| compound | symmetry | case | method | result |
|---|---|---|---|---|
| Hf<sub>12</sub>Re<sub>3</sub>Ir<sub>49</sub> | I4/mmm, No. 139 | - | DFT-r2SCAN | B<sub>0</sub> 319 GPa |
| Zn<sub>3</sub>MoO<sub>5</sub> | C2/m, No. 12 | - | DFT-r2SCAN | density 6.39 g/cm^3; signed distance to the hull of all other phases (positive above) 181 meV per atom; atomization energy per atom 4.32 eV/atom; DOS at the Fermi level 0.11 per eV per atom |
| Mo<sub>3</sub>Ru | Pm-3n, No. 223 | - | DFT-r2SCAN | real part of the dielectric constant at a wavelength of 633 nm -12; dielectric loss factor ε″ at 633 nm wavelength 38 |
| Si5C3Ge2 | I-4m2 | +0.8% biaxial strain in the (001) plane | DFT-PBEsol | atomic volume 14 Å³/atom |